Simulation summary

## orthorhombic Ag2SiTe3 (Cmc21, orthorhombic)
r2SCAN+rVV10 and r2SCAN results
strongest infrared line wavenumber: 272 1/cm
integrated molar absorption coefficient of the strongest IR band: 311 km/mol
total IR intensity: 998 km/mol
ω_LO,max: 378 1/cm

## rhombohedral Sc2SiTe (R-3m, rhombohedral)
PBEsol results
cell volume per atom: 22.2 Å³/atom

## orthorhombic Er3Cu4Sn4 (Immm, orthorhombic)
r2SCAN results
remark: 4f levels left out
computed energy gap: 0.00 eV

## B (Pnnm), interstitial B
DD-RSH-CAM results
remark: further charges may be stable
(+3/+1) charge transition level above the VBM: 0.34 eV
(+3/+1) charge transition level below the CBM: 1.77 eV
(+1/0) charge transition level above the VBM: 2.07 eV
(+1/0) charge transition level below the CBM: 0.04 eV